At the r²SCAN level, Sr2MgAu2 (space group Immm) shows an imaginary part of the dielectric constant due to interband transitions at 0.5 eV of 53, an imaginary part of the dielectric constant due to interband transitions at 0.75 eV of 48, an imaginary part of the dielectric constant due to interband transitions at 1 eV of 38, an imaginary part of the dielectric constant due to interband transitions at 1.25 eV of 24, an imaginary part of the dielectric constant due to interband transitions at 1.5 eV of 14 and an imaginary part of the dielectric constant due to interband transitions at 2 eV of 6.4.